First-principles data

r²SCAN+rVV10 predicts that monoclinic La4PtSeS2 [P2/m] has a conventional cell volume of 213.7 Å³ and a number of formula units Z of 1.
r2SCAN predicts that rhombohedral Zr5N4 [R-3m] has a unit cell volume (hexagonal axes) of 362.9 Å³, a number of atoms in the cell of 27 and a volume per atom of 13.44 Å³.
MACE-MPA-0 (machine-learned potential) predicts that AsPO4 [Cmcm] (remark: doubtful: it relaxed to a cell whose proportions differ from the given one's by over 8%) has a cell volume V (24 atoms) of 395.2 Å³.
PET-OMAD-S (machine-learned potential) predicts that cubic Mo3Ni [Pm-3m] has a unit-cell volume (Z = 1) of 56.08 Å³.
PET-MAD-S 1.6 (machine-learned potential) gives Tl3SbTe3 [R3m] a cell volume V (hexagonal axes) of 782.6 Å³ and a number of atoms in the cell of 21.
LDA gives 1T-RhTe2 [P-3m1] a volume of the conventional unit cell (Z = 1) of 69.13 Å³.
r2SCAN gives MnIr2Ga4 [R-3m] a volume of the unit cell (hexagonal axes) of 317.9 Å³ and a number of atoms in the cell of 21.
PBEsol gives monoclinic W2MoSi6 [C2/m] a unit cell volume (18 atoms) of 240.9 Å³ and a volume per atom of 13.38 Å³.
r²SCAN+rVV10 gives SrCuSbTe3 [P21/m] a cell volume (12 atoms) of 366.2 Å³ and a volume per atom of 30.52 Å³.
PET-OMAD-S (machine-learned potential) predicts that tetragonal Ti6CuRhPt4 [I4/mmm] has a cell volume of 351.7 Å³, a number of atoms in the cell of 24 and a volume per atom of 14.65 Å³.
PBEsol predicts that trigonal In2AsSb [P3m1] has a conventional cell volume of 125.6 Å³ and a number of formula units Z of 1.
LDA predicts that cubic Li2PtAl [F-43m] has a volume of the unit cell (Z = 4) of 210.3 Å³.